B2CS in I-42d by r²SCAN (remark: signs depend on the cell's orientation) -> second-order nonlinear coefficient d14 -6.48 pm/V
Kr (krypton) in R-3m by r2SCAN+D3(BJ) -> volume per atom 46.3 Å^3/atom
NaBrO3 in P213, holes by r2SCAN with spin–orbit coupling (remark: The holes are so heavy that they may hop rather than move in bands, which the calculation assumes) -> Seebeck coefficient (1e+18 cm⁻³ doping, 600 K) 832 uV/K, Seebeck coefficient (1e+19 cm⁻³ doping, 600 K) 634 uV/K, Seebeck coefficient (1e+20 cm⁻³ doping, 600 K) 435 uV/K, Seebeck coefficient (1e+21 cm⁻³ doping, 600 K) 232 uV/K
LaSc4 intermetallic in I4/mmm, +1.2% uniaxial deformation along [001] by SevenNet-l3i5 (machine-learned potential) -> lowest optical-branch frequency at the BZ center (negative for an imaginary mode) 59.83 1/cm
CaPd4Zn2In in R-3m by r²SCAN -> mean Bader basin volume V_Bader of Ca 11.4 Å³, mean Bader basin volume V_Bader of Pd 19.4 Å³, mean Bader basin volume V_Bader of Zn 13.8 Å³, mean Bader basin volume V_Bader of In 15.2 Å³
HfPd in P4/nmm by r2SCAN+SOC -> volume per atom 18.1 Å^3/atom
LaAsO in P21/m by r²SCAN -> L* value 53, CIE a* 0.00, colour coordinate b* -12, chroma C* 12
YMgSn2 in I-42m by r²SCAN -> bulk modulus 63 GPa
La2RuAg intermetallic in P2/m by r²SCAN -> C46 5.0 GPa
AuSe2O5 in C2/c by r2SCAN+rVV10 -> C46 -1.4 GPa
YbPd(111) [Pm-3m]/CdS(0001)A [P63mc] by r2SCAN+rVV10 (remark: this method failed a lab check: work of separation) -> ideal work of separation 1.94 J/m^2
Rb2AuBi in Cmcm by GGA-PBEsol (remark: doubtful) -> orientationally averaged electronic relative permittivity ε_r,∞ 8.562, zero-frequency electronic refractive index (directional average) 2.926